Computed values

## La2GdMg3Pt2Au [Amm2, no. 38]
r²SCAN results
states at Fermi level with spin-orbit coupling: 0.72 per eV per atom

## ZnIn2GaSn2 [Ibam, no. 72]
r²SCAN results
states at Fermi level with spin-orbit coupling: 0.44 per eV per atom

## La8Au2In [C2/m, no. 12]
r²SCAN results
states at Fermi level with spin-orbit coupling: 0.83 per eV per atom

## PtIn [P63/mmc, no. 194]
r²SCAN results
states at Fermi level with spin-orbit coupling: 0.31 per eV per atom